delta-MoN (#186) was studied in r2SCAN+D3, where its unit cell volume (Z = 8) equals 159.0 Å³ and its volume per atom equals 9.940 Å³.
Within r2SCAN+SOC, Zr₂GaC MAX phase is found to have a conventional cell volume of 136.1 Å³ and a number of formula units Z of 2.
Within PBE+U, Co2 O7 P1 Sn1 (#8) is found to have a unit-cell volume (22 atoms) of 274.3 Å³ and a volume per atom of 12.47 Å³.
Within SevenNet-0 (machine-learned potential), tetragonal perovskite SrRuO₃ (#140) is found to have a unit cell volume (Z = 4) of 250.9 Å³.
Within PET-MAD-S 1.6 (machine-learned potential), ZrTa8Nb2 (C2/m) is found to have a cell volume of 408.8 Å³ and a number of atoms in the cell of 22.
Within r2SCAN, Bi1 F10 O1 Y3 (#6) is found to have a volume of the conventional unit cell of 194.4 Å³ and a number of atoms in the cell of 15.
Within r2SCAN, the ruthenium rhodium aluminum germanide RuRhAlGe (#216) is found to have a volume of the unit cell of 214.6 Å³ and a number of atoms in the cell of 16.
NaLi7O8 (Imm2) was studied in r2SCAN, where its volume of the unit cell (32 atoms) equals 322.3 Å³.
Within r2SCAN, PtCu2Zn (Pmmn) is found to have a volume of the conventional unit cell of 103.4 Å³ and a number of atoms in the cell of 8.
the tantalum nickel silicide TaNiSi (#216) was studied in LAK, where its unit cell volume equals 183.8 Å³ and its number of atoms in the cell equals 12.
F3 Fr1 O1 V1 (#100) was studied in r2SCAN+rVV10, where its cell volume V equals 197.3 Å³, its number of atoms in the cell equals 12 and its volume per atom equals 16.44 Å³.
intermetallic MnFePtNi (#99) was studied in PBEsol, where its conventional cell volume equals 50.23 Å³, its number of formula units Z equals 1 and its volume per atom equals 12.56 Å³.
Within r2SCAN, intermetallic Y₂Cu₃Zn (#69) is found to have a unit cell volume of 898.1 Å³ and a number of formula units Z of 8.
the barium samarium palladium oxide BaSm₂PdO₅ (#127) was studied in r2SCAN, where its cell volume equals 261.9 Å³, its number of atoms in the cell equals 18 and its volume per atom equals 14.55 Å³.
CaFe2O2S2 (P21/c) was studied in r2SCAN, where its volume of the unit cell equals 253.7 Å³ and its number of formula units Z equals 2.
Al2 Se1 Te1 (#164) was studied in BEEF-vdW, where its unit cell volume equals 243.4 Å³ and its number of formula units Z equals 2.